Computed values

* K₂VS₂F (space group P3̄m1): r2SCAN meta-GGA unit cell volume (12 atoms) 241.3 Å³
* Sn2OFBr (space group Cmme): r2SCAN+D3(BJ)-ATM unit cell volume 403.0 Å³, number of formula units Z 4
* Na₂Se₂S (space group Cmc2₁): r2SCAN meta-GGA unit cell volume 477.6 Å³, number of formula units Z 4, volume per atom 23.88 Å³
* InGa₄AlAs₆ (space group P3m1): DFT (PBEsol) unit cell volume (12 atoms) 283.1 Å³